formula	space group	system	method	remark	result
RuAg₃Cl₂F₆	C2/m	-	r2SCAN meta-GGA	-	effective mass of holes at an angle of 10° to [101] 1.3 m_e; b-axis hole effective mass 2.1 m_e; m_h* (28° from c) 4.7 m_e
C₂₄H₃₀Dy₂O₁₈P₆	P1̄	-	r2SCAN+rVV10	-	effective mass of electrons at an angle of 8° to the crystallographic a axis 1.4 m_e; conduction-band effective mass 18° off the ac-plane normal 4.2 m_e
Sn₃NO₄F₃	R3	pressure: 10 GPa	DFT (PBEsol)	without LO-TO splitting	highest-frequency Γ mode without LO–TO splitting 1345 cm^-1
Mn₂CoSe₄	C2/m	-	HSE06 hybrid DFT	-	computed E_g (one spin channel) 1.99 eV
amorphous Si55P30K15 oxide	-	-	r2SCAN+rVV10	a learned potential made the glass; the cells have voids; this method failed its lab check; its conductivities tend to be low	thermal conductivity at 300 K from Allen-Feldman theory 0.636 W m-1 K-1; heat diffusivity at 300 K 0.383 mm²/s
RbScGeCl6	P312	-2.25% biaxial strain in the (10-10) plane, other dimensions held	evGW0@r2SCAN	-	computed bandgap energy 6.31 eV
SnZn₂BaGe	I4mm	-	r2SCAN meta-GGA	-	average QTAIM charge of Ba 1.25 e; average QTAIM charge of Zn 0.04 e; average QTAIM charge of Sn -0.56 e; average QTAIM charge of Ge -0.77 e
Pd12Ga3Al	P4/mmm	-	r2SCAN meta-GGA	-	L* 84; CIELAB a* -3; b* 3; chroma in the CIE L*a*b* colour space 4
Pt₄Zr₃As₄	I4̄2m	-	DFT (PBEsol)	-	volume per atom 20.4 A^3/atom
CaZn2As2	P-3m1	As on Zn's site, in the growth that favours it most	r2SCAN with HSE06 band edges	further charges may be stable	ΔH_f (E_F = E_VBM + E_g/2) 1.96 eV
CuMgP	Pnma	substitutional O impurity at the P site	r2SCAN with HSE06 band edges	-	no. of unpaired e⁻ (charge +1) 0.00; no. of unpaired e⁻ (charge 0) 1; no. of unpaired e⁻ (charge -1) 0.00
Pt₈RuFe₂	C2/m	-	r2SCAN meta-GGA	-	average QTAIM charge of Fe 0.97 e; average QTAIM charge of Ru 0.56 e; average QTAIM charge of Pt -0.31 e
InCa₄Si	C2/c	-	r2SCAN meta-GGA	-	crystallographic density D_x 2.71 g/cm3
AuPd₃Zr₈	P4/mmm	-	r2SCAN meta-GGA	-	free-carrier plasma energy without interband screening 3.84 eV; minimum Drude plasma frequency over polarization directions 2.97 eV; lowest plasmon energy 12.74 eV; quasi-static Q_LSPR (−ε_1/ε_2) at 633 nm 0.22; total solar absorptance of an opaque surface 39 %; light transmittance τ_v of a 10 nm layer 18 %
Sn₃PbO₈	P3₂21	-	r2SCAN meta-GGA	-	energy separation to the next conduction band at the CBM 1.34 eV; minimum energy spacing between the highest and second-highest valence bands near the band edge 0.01 eV; m_h* along the lightest direction 1.64 m_e; energy separation between the VBM and the opposite-spin valence band edge 0.00 eV; energy separation between the highest and second-highest valence bands at the VBM k-point 0.08 eV
AlInScN₃	P3m1	uniaxially strained by -1.2% along [0001]	r2SCAN meta-GGA	-	unit-cell parameter a 3.408 Å; lattice parameter c 16.00 Å; crystallographic density D_x 4.720 g/cm3; average nearest-neighbor distance 2.008 Å; min. In–1NN distance 2.107 Å; maximum first-shell bond length around indium 2.212 Å